Simulation summary

Hf2TaWSi2 [P-4m2] by r²SCAN (remark: doubtful: the cell and its end members may not have kept one structure) → enthalpy of mixing ΔH_mix from the P4/nmm end members HfTaSi and HfWSi -32.11 meV/atom